crystal & space group & functional & energy above the convex hull [meV/atom] & cohesion energy [eV/atom] & density of states at the Fermi energy [per eV per atom] & band value of the electronic specific heat coefficient [mJ/(mol K²)] & calculated density [g/cm3] & formation energy with SOC [eV/atom] \\
\hline
WNiRh$_{2}$ & Pmmn, no. 59 & r2SCAN meta-GGA & 0.0 & 6.10 & 0.68 & 6.40 & 13.96 & -0.221 \\